Computed values

| crystal | symmetry | case | functional | remark | result |
|---|---|---|---|---|---|
| Ba2Be2PuO6 | R-3m | - | r²SCAN | - | electron DOS mass mde 4.0 mₑ; conduction-band effective DOS at 300 K 2e+20 cm⁻³; gap to the next-higher conduction band in the same spin channel 0.64 eV; separation between Ec↑ and Ec↓ 1.07 eV; hole effective mass mh* 7.7 mₑ; m*_DOS,h 13 mₑ |
| Rh3Al4 | R-3m | neutral aluminum vacancy (V_Al) (13-fold site), 28 atoms/cell | r²SCAN | - | N(E) within ~0.4 eV of EF 0.424 states/eV per atom |
| GaZrBr7 | Pc | - | HSE | - | calculated smallest direct band-gap energy Eg,dir 4.06 eV; calculated E_gap with SO coupling 3.99 eV |
| NaTlSn2I6 | R3 | - | r²SCAN+rVV10 | - | EFG Vzz (Na) 0.071 ×10²¹ V/m²; Na-site field-gradient asymmetry parameter 0.00; magnitude of CQ(Na) 0.180 MHz; highest nuclear quadrupole resonance frequency of sodium 0.090 MHz; EFG Vzz (Tl) 3.20 ×10²¹ V/m²; Tl-site field-gradient asymmetry parameter 0.00 |
| MgZr5N6 | C2/m | - | r²SCAN+rVV10 | - | mean atomic volume 11.7 Å³/atom |
| C23H32O6 | P1 | - | r²SCAN | - | non-SOC r2SCAN band gap 3.53 eV |
| CaCu2O4 | I4_1/a | (110) facet, terminated by half a layer of Ca, with O beneath, from the bulk band edges | HSE | - | E_vac − E_CBM 4.74 eV |
| CuInSb2S5 | Cmc2_1 | - | r²SCAN | - | enthalpy of formation -0.38 eV atom⁻¹ |
| IrAlSi6 | R-3m | (01-12) facet | r²SCAN | - | work function φ 4.59 eV |
| Ni2PdSe2 | I4/mmm | - | r²SCAN | - | K0 103 GPa |
| Mo2GaC | P-6m2 | +2.25% [1-100]/[11-20] shear strain | HSE | - | avg. Fermi velocity vF 5.300 10⁵ m/s |
| SrRh2F11 | I4/mcm | - | HSE | - | largest sphere-integrated Rh moment magnitude 0.86 μ_B; largest sphere-integrated F moment magnitude 0.16 μ_B |
| K3FeO3 | C2/m | temperature: 300 K | r²SCAN+U | - | phonon frequency below which 50% of the heat is carried for a grain size of 100 nm 54 cm⁻¹; phonon frequency below which 90% of the heat is carried for a grain size of 100 nm 274 cm⁻¹ |
| TiRhPtCu | F-43m | - | r²SCAN | - | DOS(EF) 0.28 per eV per atom |
| C4H2Cl2N4O3 | P21/c | - | r²SCAN | - | non-SOC r2SCAN band gap 3.31 eV |
| Cu3NiAl8 | Pm-3m | - | GGA-PBEsol | - | enthalpy of formation -0.26 eV atom⁻¹ |
| Ba2NiIr3Sn4 | P-4m2 | - | r²SCAN | - | mean atomic volume 23.2 Å³/atom |
| Li2BaCd2Ge2 | R-3m | - | r²SCAN | - | 5d-projected local density of states at the Fermi level per eV per barium atom 0.53; 4d-projected local density of states at the Fermi level per eV per cadmium atom 0.009; 4s-projected local density of states at the Fermi level per eV per germanium atom 0.008; 4p-projected local density of states at the Fermi level per eV per germanium atom 0.30 |
| RhPt2Zn5 | I4/mmm | - | r²SCAN | - | K0 167 GPa |
| TbBiI6 | C2 | - | r²SCAN+rVV10 | 4f levels left out | calculated energy band gap 3.05 eV |
| C16H16Cl2O2Sn | Cc | - | r²SCAN+rVV10 | - | single-crystal elastic constant C11 14.7 GPa; single-crystal elastic constant C12 9.2 GPa; single-crystal elastic constant C13 7.2 GPa; single-crystal elastic constant C22 18.0 GPa; single-crystal elastic constant C23 11.0 GPa; single-crystal elastic constant C33 24.0 GPa |
| Y2WCrC3 | Cm | - | r²SCAN | - | average spin moment per Cr atom including induced moments 0.92 μ_B |
| La2Ta2O5Se2 | I4/mmm | - | r²SCAN | - | mean atomic volume 17.8 Å³/atom |
| DyRh2Si2 | I4/mmm | (Rh_Si + Si_Rh) defect complex, charge: 0 | r²SCAN | - | swap energy ΔE_swap for two nearby atoms 3.19 eV |